Calculated properties

crystal & symmetry & system & method & remark & result \\
\hline
monoclinic Ni1 Pd3 Si4 & P2$_1$/m, monoclinic & at 600 K & r2SCAN & - & cutoff frequency for 50% of the phonon heat transport 59 cm^-1; cutoff frequency for 90% of the phonon heat transport 138 cm^-1 \\
Ba3InRuIrO9 & P63mc & - & r2SCAN & - & mean Bader atomic volume of barium 22.2 Å^3; mean Bader atomic volume of indium 10.7 Å^3; mean Bader atomic volume of ruthenium 9.7 Å^3; mean Bader atomic volume of iridium 11.5 Å^3; mean Bader atomic volume of oxygen 12.5 Å^3 \\
monoclinic beryllium diphosphide & P2$_1$/c, monoclinic & - & HSE06+SOC & - & Seebeck coefficient along the maximum-conductivity direction at zero doping and T = 900 K -24 μV K⁻¹; intrinsic thermopower along the second most conductive direction at 900 K 238 μV K⁻¹; Seebeck coeff. (intrinsic, 3rd most conductive direction, 900 K) -385 μV K⁻¹ \\
Ni(111) on CaMoO4(112) (scheelite structure) & - & - & r2SCAN+rVV10 with HSE06 band edges & - & Schottky barrier Φ$_n$ 0.74 eV \\
cubic Cr3 N1 Pd1 & Pm$\bar{3}$m, cubic & - & MACE-MPA-0 (machine-learned potential) & - & frequency of the highest optical mode at Γ in the computed cell 492.1 cm^-1 \\
tetragonal Co2 Ge2 Zr1 & I4/mmm, tetragonal & - & PET-OMat-S (machine-learned potential) & - & enthalpy of formation -0.5 eV atom⁻¹ \\
Al2NP & P3m1 & - & HSEsol & doubtful: the gap is so narrow that the bands may be inverted & electron effective mass m* 0.22 m_e \\
orthorhombic Al1 Pt1 Sc2 & Pmm2, orthorhombic & - & r2SCAN & - & average net Bader charge per Sc atom 1.50 e; average net Bader charge per Pt atom -2.38 e; average net Bader charge per Al atom -0.63 e \\
Y6C2NTe3 & C2/m & - & r2SCAN & - & C-site V$_{zz}$ 0.20 ×10²¹ V/m²; C-site field-gradient asymmetry parameter 0.02; N-site V$_{zz}$ 0.02 ×10²¹ V/m² \\
BaCo(AsO4)2 & R-3 & - & HSE06 & - & largest magnitude of the magnetisation integrated over one Co-centred atomic sphere 0.98 μ_B \\
tetragonal As1 Cl1 Nb1 O5 Rb1 & P4/nmm, tetragonal & - & r2SCAN & - & E(VB) − E(VB−1) 0.00 eV \\
trigonal S6 Sn2 Te1 & P$\bar{3}$1m, trigonal & - & r2SCAN+rVV10 and r2SCAN & - & ⟨ħω_LO⟩ 32 meV \\
ZrRhAu2 & I4/mmm & - & r2SCAN & - & volume per atom 17 Å³/atom \\
CsRbCa2P2 & P4mm & - & PBEsol & - & lowest zone-center optical phonon frequency (negative if imaginary) 51.39 cm^-1; average ε$_∞$ 5.846; directionally averaged lattice thermal conductivity κ$_L$ at 300 K 1.843 W/(m·K); phonon thermal conductivity κ$_{ph}$ in the plane normal to c at 300 K 2.370 W/(m·K); κ$_{ph}$ ∥ c at 300 K 0.788 W/(m·K); direction-averaged lattice contribution to the thermal conductivity at 300 K with every element isotopically pure 1.860 W/(m·K) \\
monoclinic Ag1 Ba1 F6 Ni1 & C2, monoclinic & (010) surface plane, terminated by Ag over 2 F and, on the other side, terminated by BaF$_2$ over NiF$_2$ & r2SCAN+U & - & average surface energy of the two slab faces 0.58 J m⁻²; mean direction-averaged surface stress (tensile positive) 0.2 N/m \\
monoclinic Cr1 Cu1 F6 Rb1 & C2, monoclinic & - & r2SCAN+U shifted to the HSE06 gap & - & n(0) 1.48; ε$_∞$ 2.18; n at 589 nm 1.49; birefringence in the long-wavelength limit 0.051; birefringence at 589 nm 0.057; Abbe number V$_d$ 59 \\
cubic strontium polonide & Fm$\bar{3}$m, cubic & electrons in the conduction band & r2SCAN+SOC & - & thermoelectric power (TEP) at 300 K with doping of 1e+18 per cubic centimetre -478 μV K⁻¹; thermoelectric power (TEP) at 300 K with doping of 1e+19 per cubic centimetre -283 μV K⁻¹; thermoelectric power (TEP) at 300 K with doping of 1e+20 per cubic centimetre -112 μV K⁻¹; thermoelectric power (TEP) at 300 K with doping of 1e+21 per cubic centimetre -28 μV K⁻¹ \\
tetragonal Ba1 Ge3 Zn4 & P4/mmm, tetragonal & - & r2SCAN & - & bulk modulus B$_0$ 65 GPa \\
film of Fd$\bar{3}$m Y$_2$Ti$_2$O$_7$(110) on P$\bar{4}$m2 Ga$_2$AsP(100) [zincblende (110)] & - & - & r2SCAN+rVV10 & - & work per unit area to separate the interface into two free surfaces 0.47 J m⁻²; minimum atom–atom distance between film and substrate 1.98 angstrom; dipole potential step across the interface -1.78 eV \\
rhombohedral Hf1 Nb1 O12 P3 & R3c, rhombohedral & - & r2SCAN & - & nearest-neighbour bond length d(P–O) 1.51 angstrom; nearest-neighbour bond length d(Nb–O) 1.95 angstrom; nearest-neighbour bond length d(Hf–O) 2.04 angstrom \\
tetragonal Cd4 S1 Se2 Te1 & I$\bar{4}$2m, tetragonal & - & r2SCAN+SOC & The undoped crystal's own electrons and holes change the coefficient by 10 μV/K or more up to 10¹⁸ per cm³ at 900 K, and the second set's often at heavier doping and lower temperature too. Those values hang on the gap, and on giving electrons and holes the same relaxation time. r2SCAN usually makes a gap too narrow. HSE06 gives these bands a gap of 1.43 eV & S (undoped, τ ∝ 1/DOS, 600 K) -847 μV K⁻¹; S (undoped, τ ∝ 1/DOS, 900 K) -558 μV K⁻¹ \\
Na4PdP2S8 & P-1 & - & r2SCAN & - & P-site V$_{zz}$ 1.80 ×10²¹ V/m²; P-site field-gradient asymmetry parameter 0.40 \\
orthorhombic Au3 Y4 Zn1 & Pmm2, orthorhombic & - & r2SCAN & elastically unstable & mass density 8.86 g/cm3 \\
monoclinic Ag2 Co2 Ir3 & Cm, monoclinic & - & LDA & - & N(E) within ~0.2 eV of E$_F$ 1.242 states/eV per atom; near-E$_F$ spin polarization -11.77 %; highest spin moment of any atom 1.458 μ_B \\